Computed values

| Formula | Space group | System | Method | Result |
|---|---|---|---|---|
| BaYAgTe3 | P21/m | - | r2SCAN+rVV10 and r2SCAN | αe 1.21; stabilisation energy of the electron polaron 23 meV; polaron mass for electrons 0.54 m_0; αh 1.34; hole-polaron binding energy Eb 25 meV; effective mass of the hole polaron 0.65 m_0 |
| CdAgLaSb2 | No. 156 | - | DD-r2SCANH | calculated minimum direct energy gap 1.068 eV |
| MgF2 | Pa-3 | at 300 K | r2SCAN | 50% quantile of the κL-weighted phonon frequency distribution 136 cm⁻¹; 90% quantile of the κL-weighted phonon frequency distribution 345 cm⁻¹ |
| Ti5O | No. 15 | - | r2SCAN with the coupling to phonons | linear specific heat coefficient at the r2SCAN level 13.21 mJ/(mol K²) |